Sn₂OF₅ (space group C2/m); HSE; theoretical electronic band gap 3.32 eV